Computed values

PdCdO3 (R-3, rhombohedral) (start: r²SCAN, carriers: electrons) was studied in G0W0@r2SCAN, with spin-orbit coupling where it matters, at 300 K, where its n-type DOS effective mass m_d* at the G₀W₀ level equals 5.60 m_e.